With DFT (r2SCAN), we obtain for sodium tellurite in #14 a unit cell volume of 345.4 Å³ and a number of formula units Z of 4.
With PBE+D3(BJ), we obtain for Cu2CaP2 in #139 a unit cell volume of 152.0 Å³, a number of atoms in the cell of 10 and a volume per atom of 15.20 Å³.
With DFT (r2SCAN), we obtain for Al3Co2Mn in #123 a unit-cell volume (6 atoms) of 72.24 Å³.
With PET-OMAD-S (machine-learned potential), we obtain for AlY3O6 in #8 a unit cell volume of 277.4 Å³ and a number of atoms in the cell of 20.
With r²SCAN+rVV10, we obtain for Ag4GeTe3 in #9 a unit cell volume of 822.7 Å³ and a number of atoms in the cell of 32.
With DFT (r2SCAN), we obtain for Au15Pd in #187 a conventional cell volume of 278.7 Å³ and a number of atoms in the cell of 16.
Calculations on Ni3Ti-type Pd3Hf with DFT-PBE yield a unit-cell volume (16 atoms) of 257.7 Å³.
With DFT-PBE, we obtain for NiRb3Sb4 in #63 a unit cell volume (32 atoms) of 1305 Å³.
With DFT (r2SCAN), we obtain for rock-salt tin telluride in #225 a volume of the unit cell (Z = 4) of 258.5 Å³.
With DFT (LDA), we obtain for BiAsTe3 in R3m a unit-cell volume (hexagonal axes) of 441.9 Å³ and a number of formula units Z of 3.
Calculations on Pb6SnC7O21 in #173 with DFT (r2SCAN) yield a cell volume V of 943.6 Å³ and a number of atoms in the cell of 70.
Calculations on Mn3O4H2 in #199 with r²SCAN+U yield a unit-cell volume of 425.5 Å³ and a number of atoms in the cell of 36.
With r²SCAN+rVV10, we obtain for In2PAs in #156 a volume of the conventional unit cell of 107.1 Å³ and a number of formula units Z of 1.
Calculations on Rh5Co3 in #12 with DFT-PBEsol yield a unit cell volume (Z = 4) of 405.1 Å³.
With DFT-PBEsol, we obtain for SrLa4Se5 in I4/mmm a unit cell volume (20 atoms) of 551.8 Å³.
Calculations on Al3YLa4O12 in #2 with DFT (r2SCAN) yield a volume of the conventional unit cell of 240.1 Å³ and a number of atoms in the cell of 20.